DFT-HSE06 gives Ge at the Zr position complexed with a Zr vacancy (Ge_{Zr}–V_{Zr}) in monoclinic zirconium(IV) oxide (remark: Ge_Zr–v_Zr(-4) may not be converged) a net spin moment (charge -4) of 0 μB.